DFT results

* monoclinic In₂O(PO₄) (C2/m, monoclinic): r2SCAN total magnetic moment 0.00 μB per formula unit
* WReS3Se (P3m1): LDA magnetic moment 0.00 μB per formula unit
* orthorhombic Fe₅Pb (Cmmm, orthorhombic): WC (remark: another spin order may be lower) magnetic moment per formula unit 12.41 μB
* rhombohedral CsCa(OH)₃ (R3, rhombohedral): r2SCAN+rVV10 total magnetic moment 0.00 μB per formula unit
* monoclinic Sr₃LaZr₄AsO₁₁ (P2₁, monoclinic): r2SCAN total magnetic moment per formula unit 0.00 μB
* Co2GeP (Pmn21): r2SCAN total magnetic moment per formula unit 0.00 μB
* orthorhombic CsYCdSe₃ (Cmcm, orthorhombic): r2SCAN+rVV10 magnetic moment 0.00 μB per formula unit
* BaI2 (Fm-3m): PBE net magnetic moment 0.00 μB per formula unit